## trigonal GaPbTlF$_{6}$ (No. 149)
DFT-r2SCAN results
volume of the conventional unit cell: 169.5 Å³
number of atoms in the cell: 9

## tetragonal AlPt$_{2}$Mg (No. 123)
DFT-PBEsol results
volume of the conventional unit cell (Z = 1): 59.40 Å³

## cubic Au$_{2}$Na (No. 227)
PET-OMAD-S (machine-learned potential) results
volume of the conventional unit cell (Z = 8): 473.7 Å³

## triclinic AlHg$_{4}$Tl$_{2}$Br$_{3}$Cl$_{6}$ (No. 1)
HSEsol results
volume of the conventional unit cell (16 atoms): 517.8 Å³

## trigonal Be$_{2}$MgP$_{2}$ (No. 164)
CHGNet 0.3.0 (machine-learned potential) results
volume of the conventional unit cell (Z = 1): 72.02 Å³

## tetragonal Pb$_{2}$ScLu$_{3}$Te$_{2}$ (No. 123)
DFT-r2SCAN results
volume of the conventional unit cell (Z = 1): 223.0 Å³

## tetragonal Hf$_{2}$FeSi$_{2}$ (No. 127)
DFT-PBEsol results
volume of the conventional unit cell: 151.9 Å³
number of formula units Z: 2

## tetragonal ordered Al$_{0.5}$In$_{0.5}$O (No. 107)
MACE-MPA-0 (machine-learned potential) results
volume of the conventional unit cell: 124.4 Å³
number of atoms in the cell: 8
volume per atom: 15.55 Å³

## BaCaO₆Zr₂ (P4/mmm)
MACE-MPA-0 (machine-learned potential) results
volume of the conventional unit cell: 149.0 Å³
number of atoms in the cell: 10

## Sr2MnWO6 (P21/c)
r2SCAN+U results
volume of the conventional unit cell (Z = 2): 259.4 Å³
volume per atom: 12.97 Å³

## Ba2InS3Cl (Amm2)
r2SCAN+rVV10 results
volume of the conventional unit cell: 412.6 Å³
number of formula units Z: 2

## monoclinic YCBr (No. 12)
r2SCAN+D4 results
volume of the conventional unit cell (Z = 4): 270.4 Å³

## KPbP (P63mc)
r2SCAN+rVV10 results
volume of the conventional unit cell (Z = 2): 183.5 Å³
volume per atom: 30.58 Å³

## GePb4C4Sn (I-4)
mBEEF results
volume of the conventional unit cell (20 atoms): 404.1 Å³
volume per atom: 20.20 Å³

## orthorhombic V$_{2}$MgO$_{5}$ (No. 63)
r2SCAN+U results
volume of the conventional unit cell (32 atoms): 404.5 Å³

## Sc2AlP3 (C222)
DFT-PBEsol results
volume of the conventional unit cell (24 atoms): 569.4 Å³
volume per atom: 23.72 Å³